Calculated properties

r2SCAN+rVV10 predicts that LaScC in Pmmn has a unit cell volume (6 atoms) of 138.1 Å³.

SevenNet-l3i5+D3(BJ) (machine-learned potential) predicts that LuScTe2BrCl in Pmm2, #25 has a unit cell volume (Z = 1) of 182.1 Å³.

r2SCAN gives Rb2NbSeBr3F2 in Fmm2, #42 a volume of the conventional unit cell (Z = 4) of 1097 Å³.

r2SCAN predicts that NbMoCo6 in P-6m2 has a volume of the conventional unit cell of 91.23 Å³, a number of atoms in the cell of 8 and a volume per atom of 11.40 Å³.

r2SCAN gives LaNiSi2 in Cmcm, #63 a unit cell volume of 287.6 Å³, a number of atoms in the cell of 16 and a volume per atom of 17.97 Å³.

r2SCAN predicts that TlAl31N32 in P-43m has a unit-cell volume (Z = 1) of 678.4 Å³.

PBEsol gives MgHf2O5 in Cmcm, #63 a cell volume V (Z = 4) of 422.2 Å³.

PBEsol gives Ag2PbSe2Te in Cmc21 a cell volume V (Z = 4) of 711.1 Å³.

PET-OMAD-S (machine-learned potential) gives alpha-Bi2Pd a volume of the unit cell of 297.2 Å³ and a number of atoms in the cell of 12.

r2SCAN gives In2PbMo2O8 in R-3m, #166 a unit cell volume (hexagonal axes, Z = 3) of 673.7 Å³.

r2SCAN+rVV10 predicts that Mg6BiSb3 in P3m1 has a volume of the unit cell of 263.2 Å³, a number of formula units Z of 1 and a volume per atom of 26.32 Å³.

LDA gives beta-SnSe in Cmcm a unit-cell volume (Z = 4) of 198.0 Å³.

PBE gives Tb3NiSi2Ge in Pnma a volume of the conventional unit cell of 563.9 Å³ and a number of atoms in the cell of 28.

r2SCAN+rVV10 predicts that ZnAl2Se4 in I-4, #82 has a unit cell volume (14 atoms) of 332.5 Å³.

r2SCAN gives HfTaW in Imma, #74 a cell volume V (Z = 4) of 227.4 Å³ and a volume per atom of 18.95 Å³.

LDA predicts that MgZnO2 in P-4m2, #115 has a volume of the conventional unit cell of 90.85 Å³ and a number of formula units Z of 2.